We ran r²SCAN on tetragonal La3ScMg4 (P4/mmm) and found that its unscreened intraband plasma energy is 2.53 eV, its lowest bare plasma energy over all polarisations is 1.80 eV, its lowest plasmon energy is 10.69 eV, its plasmonic figure of merit −ε′/ε″ at 633 nm is 0.54, its solar absorptance at zero transmittance is 38 % and its visible light transmittance of a 10 nm film is 30 %. We ran r²SCAN on tetragonal Mg4PdGa3 (P4/mmm) and found that its unscreened intraband plasma energy is 7.64 eV, its lowest bare plasma energy over all polarisations is 7.40 eV, its lowest plasmon energy is 12.94 eV, its plasmonic figure of merit −ε′/ε″ at 633 nm is 2.0, its solar absorptance at zero transmittance is 16 % and its visible light transmittance of a 10 nm film is 28 %.